{"compound": "trigonal Na2RhF6", "space_group": "#162", "method": "harmonic phonons (r2SCAN, with PBEsol+U's Born charges)", "r2SCAN frequency of the lowest optical mode at Γ (negative values denote imaginary frequencies) [cm-1]": 33, "max. phonon frequency at q = 0 (r2SCAN, without NAC) [cm-1]": 590, "lowest cell-doubling phonon frequency (r2SCAN, negative if imaginary) [cm-1]": 59, "largest imaginary phonon frequency (r2SCAN, given as negative, 0 if none) [cm-1]": 0, "max. phonon freq. (r2SCAN) [cm-1]": 636, "average phonon frequency ⟨ω⟩ calculated with r2SCAN [cm-1]": 270}
{"compound": "cubic In2Cr3O12", "space_group": "#230", "method": "r2SCAN, harmonic", "r2SCAN frequency of the lowest optical mode at Γ (negative values denote imaginary frequencies) [cm-1]": 48, "max. phonon frequency at q = 0 (r2SCAN, without NAC) [cm-1]": 1031, "lowest cell-doubling phonon frequency (r2SCAN, negative if imaginary) [cm-1]": 52, "largest imaginary phonon frequency (r2SCAN, given as negative, 0 if none) [cm-1]": 0, "max. phonon freq. (r2SCAN) [cm-1]": 1033, "average phonon frequency ⟨ω⟩ calculated with r2SCAN [cm-1]": 413}